First-principles data

TiHfGe4 [Amm2, no. 38] by r2SCAN meta-GGA => field gradient Vzz (Hf) 4.57 ×10²¹ V/m², field gradient's asymmetry (Hf) 0.74, quadrupole coupling size (Hf) 372 MHz, highest NQR line (Hf) 75.1 MHz, field gradient Vzz (Ti) 0.47 ×10²¹ V/m², field gradient's asymmetry (Ti) 0.68